Calculated properties

DFT-r2SCAN predicts that monoclinic ordered MnP₀.₂₅As₀.₇₅ (space group Pm) (uniaxial strain ∥ [001]: +1.2%) has a magnetic moment of 1.0 Bohr magnetons per atom.
r2SCAN+U gives triclinic FeZrF₆ (space group P1̄) (remark: without LO-TO splitting) a top zone-centre optical mode of 634 cm⁻¹.
DFT-HSE06 predicts that orthorhombic potassium strontium vanadate (space group Pnma) has a computed Eg (direct) of 5.52 eV and a computed SOC-corrected band gap of 5.52 eV.
HSEsol predicts that a sheet of InSeF (space group C2/m) (2 layers) has a computed Eg (direct) of 2.491 eV.
DFT-r2SCAN predicts that tetragonal LaAgIn₅ (100) (space group P4/mmm) (outermost layer half a layer of In, subsurface LaAgIn₂) has a work function of 4.1 eV.
DFT-r2SCAN predicts that Mg3TiIr4 (space group P4/mmm) has a N(EF) of 0.34 per eV per atom.
DFT-r2SCAN predicts that monoclinic LiTlZnF₄ (space group P2₁/m) has a dNN(Li–F) of 1.84 angstrom, a dNN(Zn–F) of 1.86 angstrom and a dNN(Tl–F) of 2.70 angstrom.
r2SCAN+rVV10 with HSE06 band edges predicts that a WTe₂/MoS₂ heterobilayer (remark: this method failed a lab check: barrier for holes) has a VBM of MoS₂ relative to WTe₂ of -1.452 eV.
DFT-r2SCAN predicts that tetragonal Sc₅Co₄Rh (space group P4/mmm) has a wavelength of the reflectance dip of 390 nm and a dip reflectance of 44 %.
r2SCAN+rVV10 predicts that trigonal BaMg₂P₂(0001) deposited on trigonal HfS₂(0001) has a work per unit area to separate the interface into two free surfaces of 0.51 J m⁻², a minimum atom–atom distance between film and substrate of 2.75 angstrom and an interface dipole potential step ΔV of -1.36 eV.
DFT-r2SCAN predicts that monoclinic Am₂AlH₇ (space group C2/c) has an electric field gradient Vzz at Al of 0.91 ×10²¹ V/m², an asymmetry parameter of the electric field gradient at Al of 0.58, an abs(CQ) for Al of 3.22 MHz and a highest zero-field quadrupole resonance frequency of the Al nuclei of 0.913 MHz.
DFT-r2SCAN predicts that cubic Zr₄Ru₇As₆ (space group Im3̄m) has a G of 94.8 GPa, a modulus of elasticity of 246 GPa, a Poisson's ratio of 0.30, a mass density of 9.39 g cm⁻³, a bulk modulus under hydrostatic loading of 205 GPa and a universal anisotropy index A^U of 0.01.
DFT-r2SCAN gives La2Rh3Al9 (space group Cmcm) a N(EF) of 0.39 per eV per atom.
r2SCAN+rVV10 predicts that monoclinic La₄PSeS₂ (space group P2/m) has a N(EF) of 0.45 per eV per atom.
r2SCAN+rVV10 shifted to the HSE06 gap gives LiTlHgS2 (space group C2/m) a n∞ of 2.64, an electronic part of the relative permittivity (εel) of 6.98, an index of refraction at 589 nm of 3.04, a Δn (long-wavelength limit) of 0.207, a birefringence at 589 nm of 0.458 and a direct absorption edge (α = 1 μm⁻¹) of 2.24 eV.
DFT-r2SCAN gives monoclinic LiSr₂AtO₆ (space group C2/m) an abs(CQ) for Sr of 26.7 MHz, a highest zero-field quadrupole resonance frequency of the Sr nuclei of 4.35 MHz, an electric field gradient Vzz at At of 1.00 ×10²¹ V/m² and an asymmetry parameter of the electric field gradient at At of 0.48.
r2SCAN with HSE06 band edges predicts that a La-on-Ba substitution (La_{Ba}) in monoclinic Ba₆Sc₂Al₄O₁₅ (space group P2/c) (4g site at (0.5, 0.25, 0.58)) has an E_ZPL (hole capture, initial charge 0) of 4.83 eV, a reorganisation energy λ for hole capture by a centre of charge 0 of 1.18 eV, a mean phonon energy of the q → q + 1 hole-capture transition with q = 0 of 62 meV, a lower limit of the Huang-Rhys parameter for hole capture at q = 0 of 18.9, a classical nonradiative hole-trapping barrier (defect charge 0 before capture) of 2.83 eV and a luminescence band maximum for radiative capture of a hole by the defect with charge 0 of 3.65 eV.
r2SCAN+SOC predicts that cubic BaPt₄Cd (space group F4̄3m) (-1% isotropic strain within the (001) plane) has a computed band-gap energy of 0.0 eV.
r2SCAN+rVV10 with HSE06 band edges predicts that P in an interstitial position (Pᵢ) in h-boron nitride (space group P6₃/mmc) has a charge-state transition level (+2/+1) referenced to the VBM of 0.27 eV, a charge-state transition level (+2/+1) under the CBM of 5.25 eV, a charge-state transition level (+1/0) referenced to the VBM of 1.89 eV, a charge-state transition level (+1/0) under the CBM of 3.62 eV, a charge-state transition level (0/−1) referenced to the VBM of 2.87 eV and a charge-state transition level (0/−1) under the CBM of 2.65 eV.
r2SCAN+rVV10 gives C8H16BaN4O9S2 (space group P-1) an electron effective mass at 16° from [011̄] of 23 m0 and an electron effective mass at 7° from [111] of 35 m0.
DFT-r2SCAN gives NiCuZn2 (space group Cmmm) a formation energy from the elements of -0.2 eV/atom.
r2SCAN+rVV10 predicts that PdCrTe6 (space group P-1) has a volume of 27 Å³/atom.
DFT-r2SCAN predicts that hexagonal Pt₂Ga (space group P6₃/mmc) has an average QTAIM atomic volume of Pt of 17.4 Å^3 and an average QTAIM atomic volume of Ga of 10.2 Å^3.
DFT-r2SCAN gives monoclinic YGe₃N₅ (space group P2₁) a computed Eg (direct) of 2.30 eV.